DFT results

Y2Ni3RuSi4 (P-4m2)
functional: r²SCAN
cell volume: 150.3 Å³
number of formula units Z: 1
volume per atom: 15.03 Å³